Hf4CoNiP2 (space group Pm) by r²SCAN -> average QTAIM charge of Hf 1.54 e, average QTAIM charge of Co -1.43 e, average QTAIM charge of Ni -1.38 e, average QTAIM charge of P -1.67 e
Ca₄NiZn₃ (space group Pmm2) by r²SCAN -> average QTAIM charge of Ca 1.29 e, average QTAIM charge of Ni -1.47 e, average QTAIM charge of Zn -1.24 e
Y₂RhGeSi (space group C2/m) by r²SCAN -> average QTAIM charge of Y 1.65 e, average QTAIM charge of Rh -1.31 e, average QTAIM charge of Ge -0.62 e, average QTAIM charge of Si -1.37 e
Mn₆RhPt (space group P4/mmm) by r²SCAN -> average QTAIM charge of Mn 0.46 e, average QTAIM charge of Rh -1.19 e, average QTAIM charge of Pt -1.59 e